First-principles data

Q: What does r²SCAN+rVV10 with HSE06 band edges give for SiSe2 (110) [Ibam]/CsPbBr3 (010) [Pnma]?
A: The valence offset (film less substrate) is -0.682 eV.